| Crystal | Symmetry | Functional | Result |
|---|---|---|---|
| Sc₂Al₃Ge₂ | #12 | PBEsol | conventional cell volume (Z = 2) 242.9 Å³; volume per atom 17.35 Å³ |
| tetragonal HgO | - | r²SCAN | conventional cell volume 57.36 Å³; number of formula units Z 2 |
| LaAuAl₃ | #107 | PBE | conventional cell volume 210.8 Å³; number of formula units Z 2 |
| AuSbS₃ | #2 | r²SCAN+rVV10 | conventional cell volume (10 atoms) 226.1 Å³ |